1. Ir3NiSi2 (P-4m2): PBEsol+DMFT electronic heat capacity coefficient γ 8.442 mJ/(mol K²)
2. ZrRuRh2 (P4/mmm): PBEsol+DMFT electronic heat capacity coefficient γ 12.316 mJ/(mol K²)
3. hexagonal InSnCrH₆ (P6̄m2): PBEsol+DMFT electronic heat capacity coefficient γ 62.028 mJ/(mol K²)
4. (101)-oriented tetragonal V₈W surface (I4/mmm), 5.7 Å slab: PBEsol+DMFT electronic heat capacity coefficient γ 45.927 mJ/(mol K²)